Computed values

| formula | space group | theory | electron effective mass [m_e] |
|---|---|---|---|
| Li2S5O16 | C2/c | r2SCAN meta-GGA | 1.00 |